Simulation summary

tetragonal Ga3PAs2 [I-4m2, #119]
functional: GFN1-xTB (tight binding)
conventional cell volume: 281.6 Å³
number of atoms in the cell: 12